[PET-MAD-S 1.6 (machine-learned potential)] Mg4Sn2S3Te3 [P3m1]: cell volume V (12 atoms) = 286.5 Å³
[DFT (LDA)] KLiSeO3 [Cc]: cell volume V = 379.0 Å³, number of formula units Z = 4
[PET-OMat-S (machine-learned potential)] Mn4Co4SiGe3 [Pm]: cell volume V = 152.2 Å³, number of formula units Z = 1
[PBE0] P-phase NaNbO3 [Pbcm]: cell volume V (40 atoms) = 473.6 Å³
[r2SCAN+rVV10] KBe2Br3Cl2 [Cm]: cell volume V = 398.1 Å³, number of atoms in the cell = 16, volume per atom = 24.88 Å³
[DFT-r2SCAN] TlCo2PtO6 [Cmcm]: cell volume V (40 atoms) = 569.2 Å³
[DFT-r2SCAN] LiAg2F4 [Fddd]: cell volume V (56 atoms) = 749.8 Å³
[MACE-MPA-0 (machine-learned potential)] Sr2SnTiO6 [P4/mmm]: cell volume V (Z = 1) = 130.1 Å³, volume per atom = 13.01 Å³
[DFT-PBEsol] ThBeGe [I4_1md]: cell volume V = 229.1 Å³, number of atoms in the cell = 12
[DFT-r2SCAN] Ca2La3Sb3O14 [R-3m]: cell volume V (hexagonal axes) = 916.7 Å³, number of formula units Z = 3
[BLYP] rock-salt YP [Fm-3m]: cell volume V (Z = 4) = 190.9 Å³, volume per atom = 23.86 Å³
[HISS] Ta2PtPd [Amm2]: cell volume V = 130.7 Å³, number of formula units Z = 2
[DFT-PBEsol] HfZrFeNi [Amm2]: cell volume V (Z = 2) = 125.3 Å³
[SevenNet-l3i5 (machine-learned potential)] Ge2Sc2STe4 [Cm]: cell volume V (Z = 2) = 509.1 Å³, volume per atom = 28.28 Å³
[r2SCAN-L] InAl5P3Sb3 [P3m1]: cell volume V (12 atoms) = 305.3 Å³, volume per atom = 25.44 Å³
[SevenNet-l3i5 (machine-learned potential)] Ag5SbO4Te [P4/nmm]: cell volume V (22 atoms) = 415.3 Å³